First-principles data

Compound	Symmetry	Case	Theory	Remark	Result
Y2GeO5	P21/c	holes	r2SCAN + spin-orbit coupling	-	peak thermoelectric power factor per relaxation time at 300 K 13 ×10¹⁰ W/(m K² s); peak thermoelectric power factor per relaxation time at 600 K 18 ×10¹⁰ W/(m K² s); peak thermoelectric power factor per relaxation time at 900 K 19 ×10¹⁰ W/(m K² s)
GaSi3C3N	Pm, no. 6	n-type conduction	HSE06 + spin-orbit coupling	-	maximum PF/τ at 300 K with a Seebeck coefficient of at least 100 μV/K in magnitude 5.2 ×10¹⁰ W/(m K² s); maximum PF/τ at 600 K with a Seebeck coefficient of at least 100 μV/K in magnitude 15 ×10¹⁰ W/(m K² s); maximum PF/τ at 900 K with a Seebeck coefficient of at least 100 μV/K in magnitude 46 ×10¹⁰ W/(m K² s)
Mo2Se3S	P3m1, no. 156	p-type carriers	r2SCAN + spin-orbit coupling	The undoped crystal's own electrons and holes change the coefficient by 10 μV/K or more up to 10¹⁹ per cm³ at 900 K, and the second set's often at heavier doping and lower temperature too. Those values hang on the gap, and on giving electrons and holes the same relaxation time. r2SCAN usually makes a gap too narrow. HSE06 gives these bands a gap of 1.19 eV	peak thermoelectric power factor per relaxation time at 300 K 3.8 ×10¹⁰ W/(m K² s); peak thermoelectric power factor per relaxation time at 600 K 13 ×10¹⁰ W/(m K² s); peak thermoelectric power factor per relaxation time at 900 K 27 ×10¹⁰ W/(m K² s)
KZn(BH4)Cl2	P21/m	holes	HSE06 + spin-orbit coupling	-	peak thermoelectric power factor per relaxation time at 300 K 10 ×10¹⁰ W/(m K² s); peak thermoelectric power factor per relaxation time at 600 K 13 ×10¹⁰ W/(m K² s); peak thermoelectric power factor per relaxation time at 900 K 14 ×10¹⁰ W/(m K² s)
La2YScO6	P21/c, no. 14	p-type carriers	HSE06 + spin-orbit coupling	-	peak thermoelectric power factor per relaxation time at 300 K 16 ×10¹⁰ W/(m K² s); peak thermoelectric power factor per relaxation time at 600 K 22 ×10¹⁰ W/(m K² s); peak thermoelectric power factor per relaxation time at 900 K 23 ×10¹⁰ W/(m K² s)
Cs2SiAs2	Ibam	holes	HSE06 + spin-orbit coupling	-	peak thermoelectric power factor per relaxation time at 300 K 4.2 ×10¹⁰ W/(m K² s); peak thermoelectric power factor per relaxation time at 600 K 12 ×10¹⁰ W/(m K² s); peak thermoelectric power factor per relaxation time at 900 K 19 ×10¹⁰ W/(m K² s)
Sr4ZrTi3O12	Pmmm, no. 47	n-type conduction	r2SCAN + spin-orbit coupling	-	peak thermoelectric power factor per relaxation time at 300 K 18 ×10¹⁰ W/(m K² s); peak thermoelectric power factor per relaxation time at 600 K 44 ×10¹⁰ W/(m K² s); peak thermoelectric power factor per relaxation time at 900 K 63 ×10¹⁰ W/(m K² s)
Ba4PdO6	R-3c, no. 167	n-type conduction	r2SCAN + spin-orbit coupling	-	peak thermoelectric power factor per relaxation time at 300 K 19 ×10¹⁰ W/(m K² s); peak thermoelectric power factor per relaxation time at 600 K 20 ×10¹⁰ W/(m K² s); peak thermoelectric power factor per relaxation time at 900 K 18 ×10¹⁰ W/(m K² s)
CdAlBiTe	R3m, no. 160	p-type carriers	r2SCAN + spin-orbit coupling	The undoped crystal's own electrons and holes change the coefficient by 10 μV/K or more up to 10¹⁸ per cm³ at 300 K, up to 10¹⁹ at 600 K and up to 10¹⁹ at 900 K, and the second set's often at heavier doping and lower temperature too. Those values, of which some even have their sign reversed, hang on the gap, and on giving electrons and holes the same relaxation time. r2SCAN can close a real gap. HSE06 gives these bands a gap of 0.08 eV	peak thermoelectric power factor per relaxation time at 300 K 3.1 ×10¹⁰ W/(m K² s); peak thermoelectric power factor per relaxation time at 600 K 9.7 ×10¹⁰ W/(m K² s); peak thermoelectric power factor per relaxation time at 900 K 18 ×10¹⁰ W/(m K² s)
Na3AlAs2	Ibam, no. 72	n-type conduction	HSE06 + spin-orbit coupling	-	peak thermoelectric power factor per relaxation time at 300 K 5.1 ×10¹⁰ W/(m K² s); peak thermoelectric power factor per relaxation time at 600 K 18 ×10¹⁰ W/(m K² s); peak thermoelectric power factor per relaxation time at 900 K 35 ×10¹⁰ W/(m K² s)
CdAlSbS	R3m, no. 160	p-type carriers	HSE06 + spin-orbit coupling	-	peak thermoelectric power factor per relaxation time at 300 K 3.8 ×10¹⁰ W/(m K² s); peak thermoelectric power factor per relaxation time at 600 K 10 ×10¹⁰ W/(m K² s); peak thermoelectric power factor per relaxation time at 900 K 20 ×10¹⁰ W/(m K² s)
Mg3HgSe4	P-43m, no. 215	n-type conduction	r2SCAN + spin-orbit coupling	-	maximum PF/τ at 600 K with a Seebeck coefficient of at least 100 μV/K in magnitude 4.6 ×10¹⁰ W/(m K² s); maximum PF/τ at 900 K with a Seebeck coefficient of at least 100 μV/K in magnitude 10 ×10¹⁰ W/(m K² s)
NH4Al(CO3)(OH)2	Pnma	electrons	r2SCAN + spin-orbit coupling	-	peak thermoelectric power factor per relaxation time at 600 K 10 ×10¹⁰ W/(m K² s); peak thermoelectric power factor per relaxation time at 900 K 17 ×10¹⁰ W/(m K² s)
monoclinic indium vanadate	C2/m, no. 12	n-type conduction	HSE06 + spin-orbit coupling	-	peak thermoelectric power factor per relaxation time at 300 K 9.2 ×10¹⁰ W/(m K² s); peak thermoelectric power factor per relaxation time at 600 K 12 ×10¹⁰ W/(m K² s); peak thermoelectric power factor per relaxation time at 900 K 12 ×10¹⁰ W/(m K² s)
Cu2MgSiS4	Pmn21, no. 31	p-type carriers	r2SCAN + spin-orbit coupling	-	peak thermoelectric power factor per relaxation time at 300 K 7.9 ×10¹⁰ W/(m K² s); peak thermoelectric power factor per relaxation time at 600 K 24 ×10¹⁰ W/(m K² s); peak thermoelectric power factor per relaxation time at 900 K 35 ×10¹⁰ W/(m K² s)
Mg3Ta2O8	C2/c, no. 15	p-type carriers	r2SCAN + spin-orbit coupling	-	peak thermoelectric power factor per relaxation time at 300 K 12 ×10¹⁰ W/(m K² s); peak thermoelectric power factor per relaxation time at 600 K 19 ×10¹⁰ W/(m K² s); peak thermoelectric power factor per relaxation time at 900 K 19 ×10¹⁰ W/(m K² s)
orthorhombic perovskite YGaO3	-	p-type carriers	r2SCAN + spin-orbit coupling	-	peak thermoelectric power factor per relaxation time at 300 K 18 ×10¹⁰ W/(m K² s); peak thermoelectric power factor per relaxation time at 600 K 24 ×10¹⁰ W/(m K² s); peak thermoelectric power factor per relaxation time at 900 K 25 ×10¹⁰ W/(m K² s)
AgAlTeSe	I212121, no. 24	p-type carriers	r2SCAN + spin-orbit coupling	-	maximum PF/τ at 300 K with a Seebeck coefficient of at least 100 μV/K in magnitude 14 ×10¹⁰ W/(m K² s)
orthorhombic dicalcium silicide	-	p-type carriers	r2SCAN + spin-orbit coupling	The undoped crystal's own electrons and holes change the coefficient by 10 μV/K or more up to 10¹⁸ per cm³ at 600 K and up to 10¹⁹ at 900 K, and the second set's often at heavier doping and lower temperature too. Those values, of which some even have their sign reversed, hang on the gap, and on giving electrons and holes the same relaxation time. r2SCAN usually makes a gap too narrow. HSE06 gives these bands a gap of 0.71 eV	peak thermoelectric power factor per relaxation time at 300 K 5.3 ×10¹⁰ W/(m K² s); peak thermoelectric power factor per relaxation time at 600 K 12 ×10¹⁰ W/(m K² s); peak thermoelectric power factor per relaxation time at 900 K 18 ×10¹⁰ W/(m K² s)
Sr3Ta6Si4O26	P-62m	electrons	r2SCAN + spin-orbit coupling	-	peak thermoelectric power factor per relaxation time at 300 K 15 ×10¹⁰ W/(m K² s); peak thermoelectric power factor per relaxation time at 600 K 24 ×10¹⁰ W/(m K² s); peak thermoelectric power factor per relaxation time at 900 K 36 ×10¹⁰ W/(m K² s)
Be2Si2AsP3	C2, no. 5	n-type conduction	r2SCAN + spin-orbit coupling	-	peak thermoelectric power factor per relaxation time at 300 K 7.3 ×10¹⁰ W/(m K² s); peak thermoelectric power factor per relaxation time at 600 K 27 ×10¹⁰ W/(m K² s); peak thermoelectric power factor per relaxation time at 900 K 56 ×10¹⁰ W/(m K² s)
Ag5PTe2S4	Amm2, no. 38	p-type carriers	HSE06 + spin-orbit coupling	-	peak thermoelectric power factor per relaxation time at 300 K 49 ×10¹⁰ W/(m K² s); peak thermoelectric power factor per relaxation time at 600 K 68 ×10¹⁰ W/(m K² s); peak thermoelectric power factor per relaxation time at 900 K 67 ×10¹⁰ W/(m K² s)
GaSiS3	P-31m, no. 162	n-type conduction	r2SCAN + spin-orbit coupling	-	peak thermoelectric power factor per relaxation time at 300 K 11 ×10¹⁰ W/(m K² s); peak thermoelectric power factor per relaxation time at 600 K 31 ×10¹⁰ W/(m K² s); peak thermoelectric power factor per relaxation time at 900 K 50 ×10¹⁰ W/(m K² s)
rhodium sesquisulfide	Pbcn, no. 60	p-type carriers	HSE06 + spin-orbit coupling	-	maximum PF/τ at 300 K with a Seebeck coefficient of at least 100 μV/K in magnitude 3.2 ×10¹⁰ W/(m K² s)
NiPt2Se6	C2/m, no. 12	p-type carriers	r2SCAN + spin-orbit coupling	The undoped crystal's own electrons and holes change the coefficient by 10 μV/K or more up to 10²⁰ per cm³ at 300 K, up to 10²⁰ at 600 K and up to 10²¹ at 900 K, and the second set's often at heavier doping and lower temperature too. Those values, of which some even have their sign reversed, hang on the overlap, and on giving electrons and holes the same relaxation time. r2SCAN can close a real gap. HSE06 gives these bands a gap of 0.11 eV	peak thermoelectric power factor per relaxation time at 300 K 2.8 ×10¹⁰ W/(m K² s); peak thermoelectric power factor per relaxation time at 600 K 6.6 ×10¹⁰ W/(m K² s); peak thermoelectric power factor per relaxation time at 900 K 8.0 ×10¹⁰ W/(m K² s)
BiSc3S6	P21/m, no. 11	p-type carriers	HSE06 + spin-orbit coupling	-	peak thermoelectric power factor per relaxation time at 300 K 6.0 ×10¹⁰ W/(m K² s); peak thermoelectric power factor per relaxation time at 600 K 12 ×10¹⁰ W/(m K² s); peak thermoelectric power factor per relaxation time at 900 K 19 ×10¹⁰ W/(m K² s)
Cs5Nb2S4Cl9	Immm, no. 71	n-type conduction	r2SCAN + spin-orbit coupling	The electrons are so heavy that they may hop rather than move in bands, which the calculation assumes	peak thermoelectric power factor per relaxation time at 300 K 6.0 ×10¹⁰ W/(m K² s); peak thermoelectric power factor per relaxation time at 600 K 8.2 ×10¹⁰ W/(m K² s); peak thermoelectric power factor per relaxation time at 900 K 8.4 ×10¹⁰ W/(m K² s)
RbMo3Se3	P63/m	electrons	HSE06 + spin-orbit coupling	-	peak thermoelectric power factor per relaxation time at 600 K 9.9 ×10¹⁰ W/(m K² s); peak thermoelectric power factor per relaxation time at 900 K 10 ×10¹⁰ W/(m K² s)
PtSnTe	Pca21, no. 29	n-type conduction	HSE06 + spin-orbit coupling	-	peak thermoelectric power factor per relaxation time at 300 K 6.3 ×10¹⁰ W/(m K² s); peak thermoelectric power factor per relaxation time at 600 K 23 ×10¹⁰ W/(m K² s); peak thermoelectric power factor per relaxation time at 900 K 47 ×10¹⁰ W/(m K² s)
Ag2In2SiSe6	Cc, no. 9	p-type carriers	r2SCAN + spin-orbit coupling	The undoped crystal's own electrons and holes change the coefficient by 10 μV/K or more up to 10¹⁸ per cm³ at 900 K, and the second set's often at heavier doping and lower temperature too. Those values hang on the gap, and on giving electrons and holes the same relaxation time. r2SCAN usually makes a gap too narrow. HSE06 gives these bands a gap of 1.41 eV	maximum PF/τ at 300 K with a Seebeck coefficient of at least 100 μV/K in magnitude 5.4 ×10¹⁰ W/(m K² s)
Ba2Zn2P2O	C2/m, no. 12	n-type conduction	HSE06 + spin-orbit coupling	-	peak thermoelectric power factor per relaxation time at 300 K 3.3 ×10¹⁰ W/(m K² s); peak thermoelectric power factor per relaxation time at 600 K 9.0 ×10¹⁰ W/(m K² s); peak thermoelectric power factor per relaxation time at 900 K 16 ×10¹⁰ W/(m K² s)
AuAlTe2	Pccm	holes	r2SCAN + spin-orbit coupling	-	maximum PF/τ at 300 K with a Seebeck coefficient of at least 100 μV/K in magnitude 3.3 ×10¹⁰ W/(m K² s); maximum PF/τ at 600 K with a Seebeck coefficient of at least 100 μV/K in magnitude 21 ×10¹⁰ W/(m K² s)